Simulation summary

tetragonal Co2ScP2 (space group P4/nmm, #129) by r²SCAN -> interband ε2 (3 eV) 14, interband ε2 (5 eV) 7.9
trigonal Mo2ZnMgN4 (space group P-3m1, #164) by r²SCAN -> bulk modulus 264 GPa
monoclinic SnInBa2 (space group P21/m, #11), (100)-oriented surface, top layer In, then Ba by r²SCAN -> tensile surface stress averaged over directions 0.0 N/m
monoclinic AlNSCl3 (space group P21/c, #14) by r2SCAN+rVV10 -> energy above hull 180 meV/atom, cohesive energy 3.66 eV/atom, density 2.11 g/cm³
monoclinic SnCdAsP (space group Cc, #9) by r2SCAN+rVV10 -> quadrupole coupling size (As) 119 MHz, highest NQR line (As) 63.6 MHz, field gradient Vzz (P) -5.84 ×10²¹ V/m², field gradient's asymmetry (P) 0.82
cubic BiTlCs2F6 (space group Fm-3m, #225), holes by r2SCAN + SOC -> Seebeck coefficient at 900 K (doping 1e+18 per cm³) 521 μV/K, Seebeck coefficient at 900 K (doping 1e+19 per cm³) 325 μV/K, Seebeck coefficient at 900 K (doping 1e+20 per cm³) 149 μV/K
Ni3Cr4NbO12 (space group P1), start: HSE06 by spin-polarised G0W0 from HSE06 (with r2SCAN+U's spin-orbit coupling added) -> band gap by G0W0 from HSE06 with spin-orbit coupling 2.18 eV, splitting of the conduction edge between the spins by G0W0 from HSE06 with spin-orbit coupling 1.30 eV, margin from the conduction edge up to the lowest empty d level by G0W0 from HSE06 with spin-orbit coupling 0.00 eV
Cs3La2CeS6 (space group C2/m) by HSE -> theoretical least direct gap 2.90 eV
trigonal TiCr2LiSe6 (space group P-3m1, #164) by r2SCAN+rVV10 -> mean Bader basin volume (Li) 3.6 Å³, mean Bader basin volume (Cr) 10.3 Å³, mean Bader basin volume (Ti) 9.6 Å³, mean Bader basin volume (Se) 27.6 Å³
hexagonal PdIrMg4Si2 (space group P-6m2, #187) by r²SCAN (remark: metallic, and in good metals electrons carry most of the heat) -> bulk over shear modulus 1.50, longitudinal sound speed 5.92 km/s, transverse sound speed 3.51 km/s, mean sound speed 3.89 km/s, Debye temperature 452 K, minimum lattice thermal conductivity 1.1 W/(m K)
monoclinic SnKPS4 (space group P21/c, #14) by r²SCAN -> electrons per atom (filled shells, S 3p) 4.6, band centre from the valence band top (filled shells, S 3p) -2.63 eV
film of P213 CoSi (110) on P21/m TiS3 (001) by r2SCAN+rVV10 (remark: this method failed a lab check: work of separation) -> work of separation 1.00 J/m²
tetragonal V2Hf2SiGe (space group I4mm, #107) by r²SCAN -> volume 16.1 Å³ per atom
monoclinic Al3FeSr2O8 (space group P21, #4) by r2SCAN+U -> rms displacement at 298 K (Al, a) 0.072 Å, rms displacement at 298 K (Al, b) 0.075 Å, rms displacement at 298 K (Al, c) 0.077 Å, rms displacement at 298 K (O, a) 0.096 Å, rms displacement at 298 K (O, b) 0.099 Å, rms displacement at 298 K (O, c) 0.105 Å
RhPd3Bi8 (space group P2/m) by r2SCAN+rVV10 -> energy of formation -0.21 eV per atom
rhombohedral InHgPTe (space group R3m, #160), -1.5% biaxial strain in the (10-10) plane by GGA-PBEsol (remark: without LO-TO splitting) -> top optical phonon 295 cm⁻¹
tetragonal MoTa4C4 (space group I4/m, #87) by r2SCAN+rVV10 -> spin polarisation of the current, negative for the minority spin 0.00 %, root-mean-square Fermi velocity 5.47 10⁵ m/s, lowest plasma frequency of any direction 3.32 eV, resistivity times mean free path 18.5 10⁻¹⁶ Ω m², resistivity times mean free path, along the best axis 15.8 10⁻¹⁶ Ω m², resistivity times mean free path, along the worst axis 27.6 10⁻¹⁶ Ω m²
Pb4Cd2Se3STe2 (space group Cm) by r²SCAN -> volume 28.4 Å³ per atom
monoclinic SnBa3P3 (space group P21/c, #14) by r2SCAN+rVV10 and r2SCAN -> strongest infrared line 293 cm-1, strongest infrared line's intensity 704 km/mol, total infrared intensity 4188 km/mol, highest polar longitudinal frequency 339 cm-1
orthorhombic Sr5As4 (space group Cmce, #64) by r2SCAN+rVV10 -> nearest neighbours (As–As) 2.54 Å, nearest neighbours (Sr–As) 3.11 Å
orthorhombic Al2Fe (space group Pnma, #62) by r²SCAN -> energy of formation -0.20 eV per atom [expt.: Al2Fe (P-1): formation enthalpy -81.59 kJ/mol, or -0.28187 eV/atom (298 K)]
monoclinic Zr2Sc6N (space group C2/c, #15) by r²SCAN -> theoretical band gap 0.00 eV
tetragonal BiCa2Sr2SbO (space group I4mm, #107) by HSE06 + SOC -> undoped carriers of each sign (600 K) 2.6e+15 per cm³, undoped carriers of each sign (900 K) 1e+17 per cm³
film of Pm-3m RuAl (110) on P63/mmc Ti (0001) by r2SCAN+rVV10 -> work of separation 5.24 J/m², shortest distance across 2.32 Å, contact potential 0.141 eV
Zr2O(PO4)2 (space group Cmce), (001) surface, ending in O over P by r²SCAN -> filled surface states above valence top 1.10 eV, tensile surface stress averaged over directions 1.8 N/m
K3LiPa2S6 (space group C2/m) by r2SCAN+rVV10 -> mean Bader basin volume (K) 20.9 Å³, mean Bader basin volume (Li) 4.4 Å³, mean Bader basin volume (Pa) 20.4 Å³, mean Bader basin volume (S) 34.2 Å³
trigonal ScAgP2S6 (space group P-31c, #163), self-trapped hole polaron by r2SCAN+rVV10 -> trapping energy 0.20 eV, level above valence band 0.57 eV, distortion energy 0.37 eV
orthorhombic Mn2NiO4 (space group Imma, #74), at 300 K by r2SCAN+U -> cubic forces at classical thermal displacements percent of harmonic 16, four phonon percent of heat carrying phonons scattering 3, tunnelling percent of conductivity 2
orthorhombic SnPb2STe2 (space group Imm2, #44) by PET-OMAD-S (machine-learned potential) -> volume 30.0 Å³ per atom
orthorhombic LiGeNbO5 (space group Pnma, #62) by r²SCAN -> energy above hull 5 meV/atom, cohesive energy 5.69 eV/atom, density 4.28 g/cm³
orthorhombic Ni5Fe7 (space group Cmmm, #65) by r²SCAN -> mean Bader charge (Fe) 0.21 e, mean Bader charge (Ni) -0.30 e
film of P-4m2 AlGaAs2 (100) [zincblende (110)] on Fm-3m CaF2 (110) by r2SCAN+rVV10 -> work of separation 1.09 J/m², shortest distance across 1.82 Å, interface dipole 3.27 eV